Computed values

When Ti₆SiSb₂ (space group P6̄2m) is calculated with DFT-r2SCAN, the density of states at the Fermi level with spin-orbit coupling is 0.41 per eV per atom.

When Hf2CuIn (space group I4/mmm) is calculated with DFT-r2SCAN, the density of states at the Fermi level with spin-orbit coupling is 0.54 per eV per atom.

When Y₄PTeSe₂ (space group P2/m) is calculated with r2SCAN+rVV10, the density of states at the Fermi level with spin-orbit coupling is 0.36 per eV per atom.

When WPt₄ (space group I4/m) is calculated with DFT-r2SCAN, the density of states at the Fermi level with spin-orbit coupling is 0.80 per eV per atom and the atomisation energy per atom including spin-orbit effects is 5.89 eV/atom.

When HfAuSi (space group Pnma) is calculated with DFT-r2SCAN, the density of states at the Fermi level with spin-orbit coupling is 0.39 per eV per atom.

We ran DFT-r2SCAN on BaYPt₂Zn₂ (space group P3̄m1) and found that its density of states at the Fermi level with spin-orbit coupling is 0.56 per eV per atom.

We ran DFT-r2SCAN on Mg₂IrAu (space group P4/mmm) and found that its density of states at the Fermi level with spin-orbit coupling is 0.22 per eV per atom.

When FeSb2 (space group I4/mcm) is calculated with DFT-r2SCAN, the density of states at the Fermi level with spin-orbit coupling is 0.48 per eV per atom.

We ran r2SCAN+U on NiPtO₂ (space group R3̄m) and found that its density of states at the Fermi level with spin-orbit coupling is 0.37 per eV per atom.

When La4PdAu3 (space group Pmm2) is calculated with DFT-r2SCAN, the density of states at the Fermi level with spin-orbit coupling is 0.77 per eV per atom.

We ran DFT-r2SCAN on Hf3Ag2In3 (space group Immm) and found that its density of states at the Fermi level with spin-orbit coupling is 0.41 per eV per atom.

When InGaSn (space group Fmmm) is calculated with DFT-r2SCAN, the density of states at the Fermi level with spin-orbit coupling is 0.42 per eV per atom.